Calculated properties

Crystal  Symmetry  Method  Remark  Result
AlGaP₂  R3m  PET-OMAD-S (machine-learned potential)  -  conventional cell volume (hexagonal axes) 243.5 Å³; number of formula units Z 3
ZnCa₃O  Pm3̄m  HSE  -  cell volume 113.4 Å³; number of atoms in the cell 5
CdLi₂GeSe₃Te  Cm  GGA-PBEsol  -  unit cell volume 408.7 Å³; number of formula units Z 2
AlGePo  R3̄m  r2SCAN+D4  -  volume of the unit cell (hexagonal axes) 536.6 Å³; number of atoms in the cell 18; volume per atom 29.81 Å³
Ga₆P₂NAs₃  P31m  GFN1-xTB (tight binding)  -  conventional cell volume (Z = 1) 255.6 Å³
RhPtAl2  P4/mmm  GGA-PBEsol  -  cell volume V (Z = 1) 54.84 Å³; volume per atom 13.71 Å³
Al₃P₂As  P3m1  r²SCAN  -  volume of the conventional unit cell 128.1 Å³; number of atoms in the cell 6
pyrite-type RhSe2  Pa-3  r2SCAN+D4  -  conventional cell volume 218.8 Å³; number of formula units Z 4
α-GeTe  -  LDA  -  conventional cell volume (hexagonal axes) 152.5 Å³; number of formula units Z 3; volume per atom 25.41 Å³
SnInCo₃S₂  R3̄m  GGA-PBE  -  unit cell volume (hexagonal axes) 332.0 Å³; number of formula units Z 3
MoV₂Nb  F4̄3m  r²SCAN  -  unit cell volume (Z = 4) 240.1 Å³; volume per atom 15.00 Å³
InMnVCl6  P312  r²SCAN  -  volume of the conventional unit cell 225.8 Å³; number of atoms in the cell 9
FeCoCd  P63/mmc  GGA-PBEsol  -  unit cell volume 82.03 Å³; number of atoms in the cell 6; volume per atom 13.67 Å³
Sn₄AuAgLa₂  Amm2  HSE  -  unit cell volume 412.5 Å³; number of formula units Z 2
NiFePt₂Co₆  Amm2  EAM (force field)  -  conventional cell volume (20 atoms) 234.4 Å³
ZnBeTe₂  P4̄m2  GGA-PBEsol  -  cell volume V 99.76 Å³; number of atoms in the cell 4
InTe  R3̄m  rev-vdW-DF2  -  volume of the unit cell (hexagonal axes) 438.2 Å³; number of formula units Z 6; volume per atom 36.52 Å³
hexagonal close-packed Ni  -  GGA-PBEsol  -  volume of the conventional unit cell 20.79 Å³; number of atoms in the cell 2; volume per atom 10.40 Å³
La₄NS₃  Cmmm  r²SCAN  -  unit cell volume (Z = 2) 381.1 Å³; volume per atom 23.82 Å³
ZnGaAlSe4  I-4  r²SCAN  -  volume of the conventional unit cell 339.0 Å³; number of formula units Z 2; volume per atom 24.21 Å³
AcBaTe₂  R3̄m  r²SCAN  -  unit-cell volume (hexagonal axes, Z = 3) 483.6 Å³
NH₄SbF₆  C2/c  r2SCAN+rVV10  -  volume of the conventional unit cell 487.2 Å³; number of atoms in the cell 48
NiAs-type AlAs  P63/mmc  GFN1-xTB (tight binding)  doubtful: it relaxed to a cell whose proportions differ from the given one's by over 8%  volume of the conventional unit cell 66.99 Å³; number of formula units Z 2
KNbSe3  Amm2  LDA  -  unit cell volume (10 atoms) 254.2 Å³
PdRb₂C₂  P3̄m1  PET-OMAD-S (machine-learned potential)  -  unit cell volume (Z = 1) 128.9 Å³; volume per atom 25.77 Å³
TaNaCs₂S₄  Fddd  GGA-PBE  -  cell volume V 2347 Å³; number of atoms in the cell 64
GaAlS₂Se  Cm  PET-OMat-S (machine-learned potential)  -  cell volume V 236.4 Å³; number of atoms in the cell 10
RhTa  P4/nmm  HSE12s  -  conventional cell volume 63.54 Å³; number of formula units Z 2
WBaF₈  P4̄2m  r²SCAN  -  volume of the unit cell 139.5 Å³; number of formula units Z 1
WTi₄CN₄  P3m1  PET-OMat-S (machine-learned potential)  -  volume of the conventional unit cell (Z = 1) 100.9 Å³
AgCuHgSnSe4  Aem2  LDA  -  volume of the conventional unit cell 819.0 Å³; number of formula units Z 4
LuBO₃  Imma  PBE0  -  volume of the conventional unit cell 223.0 Å³; number of atoms in the cell 20